RbNdO2 (space group R-3m) / r2SCAN meta-GGA / cell volume (hexagonal axes, 12 atoms): 226.6 Å³